DFT results

crystal & symmetry & functional & B/G & longitudinal elastic wave velocity (vl) [km s⁻¹] & transverse acoustic velocity [km s⁻¹] & average sound velocity [km s⁻¹] & Debye temperature [K] & minimum phonon thermal conductivity [W/m-K] \\
\hline
C₁₈H₁₆CuNa₂O₁₆ & P1̄ & r2SCAN+rVV10 & 2.28 & 4.79 & 2.52 & 2.81 & 399 & 1.2 \\
BaNiHfS₃ & Cmcm & r2SCAN & 1.82 & 4.67 & 2.63 & 2.93 & 319 & 0.74 \\